Crystal, Symmetry, Functional, Cell volume V (8 atoms) [Å³], Volume per atom [Å³]
HfTi2NbN4, P2/m, GGA-PBE, 83.65, 10.46